Crystal; Space group; Method; Remark; Result
Pd2CdIn5; Amm2, #38; PET-OMAD-S (machine-learned potential); doubtful: it relaxed to a cell whose proportions differ from the given one's by over 8%; conventional cell volume (Z = 2) 330.4 Å³
FePt; R-3m; PET-OMat-S (machine-learned potential); -; "cell volume (hexagonal axes, 6 atoms) 84.39 Å³; volume per atom 14.07 Å³"
GePbC2; P3m1, #156; GGA-PBEsol; -; "cell volume V 241.7 Å³; number of atoms in the cell 16; volume per atom 15.10 Å³"
Y2O3; R-3c, #167; PET-MAD-S 1.6 (machine-learned potential); -; cell volume (hexagonal axes, Z = 6) 437.5 Å³
KScTi2O6; Amm2, #38; r2SCAN meta-GGA; -; volume of the unit cell (20 atoms) 236.9 Å³
α-GeTe; -; DFT-LDA; -; "cell volume (hexagonal axes) 156.4 Å³; number of atoms in the cell 6; volume per atom 26.07 Å³"
NaAcPb2S4; Cmme, #67; GGA-PBEsol; -; "unit cell volume (32 atoms) 833.1 Å³; volume per atom 26.03 Å³"
RbScCuN2; P-4m2, #115; MACE-MPA-0 (machine-learned potential); -; volume of the conventional unit cell (Z = 1) 96.61 Å³
TiVS2; P-3m1, #164; MACE-MPA-0 (machine-learned potential); -; cell volume (Z = 1) 56.64 Å³
V3WAl2C2; P3m1, #156; r2SCAN meta-GGA; -; "volume of the unit cell 97.44 Å³; number of formula units Z 1"
Sb6SeS5; P1, #1; rev-vdW-DF2; -; "unit-cell volume 320.7 Å³; number of formula units Z 1"
Mg3Cu4Sn; I4/mmm, #139; HSE06 hybrid DFT; -; "volume of the conventional unit cell 254.5 Å³; number of atoms in the cell 16; volume per atom 15.91 Å³"